Calculated properties

1. MnAlF5 (manganese aluminum fluoride) (space group Cmcm), Cu_Mn, 1 out of 6: optPBE-vdW (remark: doubtful: it includes the strain energy of another functional's geometry) energy of substitution 2.70 eV
2. HfTaGe (hafnium tantalum germanide) (space group I4/mmm), Si_Ge, 1 out of 10: HSE06 energy of substitution -0.22 eV
3. Cs3RbCu2As2 (space group Pm), K substituting for Rb, 1 in 4: PBEsol energy of substitution -0.02 eV
4. Nb3B4 (niobium boride) (space group C2/m), Ti_Nb (7-fold site), 1 out of 15: SevenNet-0 (machine-learned potential) energy of substitution -0.52 eV
5. Cr6GaAs (space group Pm-3), Hg substituting for Ga, 1 in 4: r2SCAN energy of substitution 3.06 eV
6. zeta′-Au5Sn, Lu_Au (next to 10 Au and 2 Sn), 1 out of 20: PBEsol (remark: doubtful) energy of substitution -2.15 eV
7. CdB2GeO6 (space group R-3), Bi substituting for Cd, 1 in 4: LDA (remark: doubtful: it includes the strain energy of another functional's geometry) energy of substitution 2.79 eV
8. chalcopyrite CuGaS2, Be_Cu, 1 out of 8: PBEsol energy of substitution 0.37 eV